DFT results

low-barium disilicate by r2SCAN -> mean surface energy of the equilibrium morphology 0.90 J m⁻², fractional area of the dominant set of symmetry-equivalent faces on the Wulff polyhedron 51 %, flatness of the equilibrium crystal shape 1.99, elongation ratio of the Wulff shape 1.13, sphericity of the Wulff shape 0.82, energy of formation of a 5 nm nanocrystal -3.052 eV per atom
Na7C18(BH4)3 (P3m1) by r2SCAN+rVV10 -> mean surface energy of the equilibrium morphology 0.55 J m⁻², fractional area of the dominant set of symmetry-equivalent faces on the Wulff polyhedron 75 %, flatness of the equilibrium crystal shape 6.23, elongation ratio of the Wulff shape 1, sphericity of the Wulff shape 0.56, energy of formation of a 5 nm nanocrystal -0.093 eV per atom